r2SCAN + spin-orbit coupling gives alpha-Mg$_{4}$B$_{2}$S$_{6}$O$_{25}$ a SOC-induced valence-band spin splitting of 0.00 meV, a VB spin-splitting coefficient α of 0.00 eV Å, a spin-splitting energy ΔE (CB) of 0.00 meV and a spin-splitting coefficient α for conduction electrons of 0.00 eV Å.
r2SCAN + spin-orbit coupling gives columbite-type zinc metavanadate a SOC-induced valence-band spin splitting of 0.00 meV, a VB spin-splitting coefficient α of 0.00 eV Å, a spin-splitting energy ΔE (CB) of 0.00 meV and a spin-splitting coefficient α for conduction electrons of 0.00 eV Å.
r2SCAN + spin-orbit coupling gives CaHCl$_{2}$ (C2/m) a SOC-induced valence-band spin splitting of 0.00 meV, a VB spin-splitting coefficient α of 0.00 eV Å, a spin-splitting energy ΔE (CB) of 0.00 meV and a spin-splitting coefficient α for conduction electrons of 0.00 eV Å.
r2SCAN + spin-orbit coupling gives BaMg$_{2}$Cl$_{6}$ (P$\bar{3}$1m) a SOC-induced valence-band spin splitting of 0.00 meV, a VB spin-splitting coefficient α of 0.00 eV Å, a spin-splitting energy ΔE (CB) of 0.00 meV and a spin-splitting coefficient α for conduction electrons of 0.00 eV Å.